Computed values

compound, space group, system, theory, work function [eV]
IrCo₂Al, "P4/mmm, #123", "(110) facet, 9.2 Å thick", MS-PBEl, 4.64